1. RbTlClF in P3m1: r2SCAN+rVV10 nearest neighbours (Rb–F) 2.77 Å, nearest neighbours (Tl–F) 2.86 Å, nearest neighbours (Tl–Cl) 3.10 Å